Simulation summary

crystal, space group, method, result
hexagonal Zr₅Ge₃, "P6₃/mcm, hexagonal", r2SCAN+D4, volume of the unit cell (16 atoms) 316.0 Å³; volume per atom 19.75 Å³
cubic Ce₃GeN, "Pm-3m, cubic", PET-OMat-S (machine-learned potential), unit cell volume (Z = 1) 110.9 Å³
K5H4F, Immm, DFT (PBEsol), volume of the conventional unit cell 422.3 Å³; number of formula units Z 2
orthorhombic Ti₂TaMo₃, "Cmmm, orthorhombic", TM, cell volume 191.8 Å³; number of formula units Z 2